r²SCAN+U run on MgV4O8F4 (space group P1, no. 1) finished: mean-field critical temperature = 12 K, TCW = 9.0 K, energy span of the magnon dispersion = 11 meV, maximum spin-wave velocity = 1.1 km/s
r²SCAN run on NiCu (space group P-6m2, no. 187) finished: mean-field critical temperature = 202 K, energy span of the magnon dispersion = 408 meV
r²SCAN+rVV10 run on C14H12Co3N2O12 (space group P-1) finished: mean-field critical temperature = 114 K, TCW = -66 K, energy span of the magnon dispersion = 24 meV, spin wave stiffness parameter Dsw = 16 meV Å², exchange stiffness coefficient = 0.05 pJ/m
r²SCAN run on Mg2In3CrS8 (space group R-3m) finished: mean-field critical temperature = 12 K, TCW = -23 K, energy span of the magnon dispersion = 3.0 meV, maximum spin-wave velocity = 2.8 km/s, lowest magnon velocity = 0.20 km/s
r²SCAN run on RbAcCuO3 (space group C2/m, no. 12) finished: mean-field critical temperature = 433 K, TCW = -324 K, energy span of the magnon dispersion = 455 meV, maximum spin-wave velocity = 280 km/s
r²SCAN run on BaTiCuAs2 (space group I-4m2, no. 119) finished: mean-field critical temperature = 334 K, TCW = 334 K, energy span of the magnon dispersion = 569 meV
r²SCAN run on Zr5Bi3 (space group P63/mcm) finished: mean-field critical temperature = 115 K, TCW = 115 K, energy span of the magnon dispersion = 182 meV
r²SCAN run on Ba3TiIr2O9 (space group P6_3/mmc, no. 194) finished: mean-field critical temperature = 620 K, TCW = 620 K, energy span of the magnon dispersion = 659 meV
r²SCAN run on K2TcO4 (space group C2/m, no. 12) finished: mean-field critical temperature = 8.3 K, TCW = -13 K, energy span of the magnon dispersion = 5.1 meV, maximum spin-wave velocity = 3.5 km/s